When EuHPZn in P63mc is calculated with r2SCAN, the magnetic moment is 6.99 μB/formula unit. We ran PBEsol on CoMo3 in P4/mmm (remark: another spin order may be lower) and found that its magnetic moment is 1.75 μB/formula unit.